| Compound | Space group | Functional | Remark | Cell volume V [Å³] | Number of formula units Z |
|---|---|---|---|---|---|
| Ir2P3N | P2_1 | SevenNet-l3i5 (machine-learned potential) | doubtful: it relaxed to a cell whose proportions differ from the given one's by over 8% | 174.0 | 2 |